We ran r²SCAN on Cu3AlS4 (space group I-42m) and found that its total magnetic moment per formula unit is 0.00 μB.

We ran r²SCAN on Na2LiNb3O9 (space group P3c1, No. 158) and found that its magnetic moment is 0.00 μB/formula unit.

We ran PBEsol+SOC on NbCo (space group R-3m, No. 166) and found that its total magnetic moment is 0.91 μB per formula unit.

When Cr5Ge (space group P-3m1, No. 164) is calculated with r²SCAN, the magnetic moment per formula unit is 2.00 μB.

When Ba6PtSb2 (space group P-62m, No. 189) is calculated with r²SCAN+rVV10, the total magnetic moment per formula unit is 0.96 μB.

When Tl3UCl6 (space group P21/c, No. 14) is calculated with r²SCAN+U, the magnetic moment is 3.0 μB per formula unit.

When CeRuB2 (space group Pnma, No. 62) is calculated with r²SCAN, the total magnetic moment is 0.00 μB per formula unit.

We ran AM05 on RhCoCuNi (space group C2) (remark: another spin order may be lower) and found that its net moment per formula unit is 3.19 μB.